| compound | symmetry | system | method | remark | result |
|---|---|---|---|---|---|
| Fm-3m HfN(100) on Fm-3m ZrC(100) | - | - | r²SCAN+rVV10 | - | work of separation 4.48 J/m²; shortest distance across 2.22 Å; contact potential -1.74 eV |
| BeAlB | F$\bar{4}$3m, #216 | - | HSE06 hybrid DFT | - | computed least direct gap 2.94 eV |
| CaMoF$_5$ | P2$_1$/c, #14 | - | r²SCAN+U | - | electron mass (along c) 0.56 m_e; electron mass (along b) 8.8 m_e; electron mass (normal to the bc plane) 31 m_e |
| Ba$_2$MnN$_3$ | Cmce, #64 | - | r2SCAN meta-GGA | - | distance to the next valence band of its spin 0.00 eV |
| Nb$_2$GaSb$_3$ | P$\bar{4}$m2, #115 | - | r2SCAN meta-GGA | - | absorption of a small sphere in water (400 to 700 nm) 6.3 μm²/μm³; absorption of a small sphere in water (700 to 1350 nm) 2.6 μm²/μm³ |
| TiNi$_2$Si$_6$ | P$\bar{3}$m1, #164 | (10$\bar{1}$0) facet, film 6.4 angstroms in thickness | DFT (PBEsol) | - | work function 4.86 eV |
| TaTe2 | R3m | - | r²SCAN+rVV10 | - | nearest neighbours (Ta–Te) 2.80 Å |
| melt-quenched amorphous Si$_{0.94}$Zr$_{0.06}$O$_{0.096}$N$_{1.27}$ | - | - | r²SCAN+rVV10 | a learned potential made the glass | electronic dielectric constant 4.26; static dielectric constant 9.18 |
| SrPtGeSi$_2$ | I4mm, #107 | - | r2SCAN meta-GGA | - | unscreened plasma energy of free electrons 4.57 eV; least unscreened plasma energy over polarisations 3.85 eV; lowest plasmon 15.79 eV; sunlight absorbed by an opaque piece 43 %; daylight through a 10 nm film 33 %; width of hyperbolic range 0.00 eV |
| LiLaSn$_2$ | Cmcm, #63 | - | PBEsol with spin–orbit coupling | - | electron phonon coupling lambda 0.38; three lowest branches share of lambda 35 %; superconducting temperature 0.00 K; superconducting temperature anisotropic 0.13 K; Sommerfeld coefficient with phonon enhancement 3.8 mJ/(K² mol of formula units); states of both spins at Fermi level 0.29 per eV per atom |
| CrFeAlB2 | Amm2 | - | r2SCAN meta-GGA | - | states at the Fermi level per eV per atom of its element (Cr 3d) 0.42; states at the Fermi level per eV per atom of its element (Fe 3d) 0.20; states at the Fermi level per eV per atom of its element (Al 3p) 0.053; states at the Fermi level per eV per atom of its element (B 2p) 0.027 |
| Sr$_2$CuAu$_6$Al | C2/m, #12 | - | r2SCAN meta-GGA | - | quadrupole coupling size (Cu) 22.5 MHz; highest NQR line (Cu) 12.1 MHz; field gradient Vzz (Al) -2.39 ×10²¹ V/m²; field gradient's asymmetry (Al) 0.10; quadrupole coupling size (Al) 8.49 MHz; highest NQR line (Al) 2.54 MHz |
| HgCd$_3$Te$_4$ | P$\bar{4}$3m, #215 | Vac$_{\mathrm{Cd}}$ | r²SCAN+rVV10 with HSE06 band edges | further charges may be stable | transition level above valence band (0/-2) 0.36 eV; transition level below conduction band (0/-2) 0.77 eV |
| Hf2MnRh | P4/mmm | -0.8% uniaxial strain along [110] | r2SCAN meta-GGA | - | lowest optical phonon at the zone centre (negative if imaginary) 84.35 cm⁻¹ |
| Ba6SrZr(BO3)6 | R-3 | Ni on Zr's site, in the growth that favours it most | r²SCAN with HSE06 band edges | further charges may be stable | formation energy with Fermi level in mid gap -1.28 eV |
| BaGa2Te4 | Cccm | at 600 K | r²SCAN+rVV10 | - | frequency below which heat is carried (50%) 29 cm-1; frequency below which heat is carried (90%) 83 cm-1 |